Al1 Au1 Pd1 Zn1 [P4mm] | DFT-r2SCAN | density of states at the Fermi energy: 0.26 per eV per atom
Hf2 Zn1 Zr1 [P4/mmm] | DFT-r2SCAN | density of states at the Fermi energy: 0.93 per eV per atom
chalcopyrite CuInSe$_{2}$ [I$\bar{4}$2d] | DFT-r2SCAN | density of states at the Fermi energy: 0.002 per eV per atom
Al4 Co1 Si2 Y2 [I4/mmm] | DFT-r2SCAN | density of states at the Fermi energy: 0.22 per eV per atom
Ga1 Ge1 Pd6 [P4/mmm] | DFT-r2SCAN | density of states at the Fermi energy: 0.72 per eV per atom
CoZn [Pmma] | DFT-r2SCAN | density of states at the Fermi energy: 0.67 per eV per atom
SrHfCu10 [Pmmm] | DFT-r2SCAN | density of states at the Fermi energy: 0.46 per eV per atom
Bi4 Pt3 Te2 [P31m] | r2SCAN+rVV10 | density of states at the Fermi energy: 0.38 per eV per atom
Ag2 Ba4 Ga1 [R$\bar{3}$m] | DFT-r2SCAN | density of states at the Fermi energy: 0.65 per eV per atom
Co5 Mn2 Ti1 [I4/mmm] | DFT-r2SCAN | density of states at the Fermi energy: 0.63 per eV per atom
Ru2 Si1 [Cm] | DFT-r2SCAN | density of states at the Fermi energy: 0.65 per eV per atom
B1 S5 Ta4 [C2/m] | DFT-r2SCAN | density of states at the Fermi energy: 0.20 per eV per atom